Simulation summary

Ti2CO in #166 / DFT-r2SCAN / E_f -1.96 eV/atom
Ta2NiSe7 in #12 / r2SCAN+rVV10 / electron occupation of the 3d subshell per nickel atom 8.7 / mean energy of the filled nickel 3d states measured from the Fermi level -2.51 eV / electron occupation of the 5d subshell per tantalum atom 3.8 / electron occupation of the 4p subshell per selenium atom 4.3 / mean energy of the filled selenium 4p states measured from the Fermi level -3.47 eV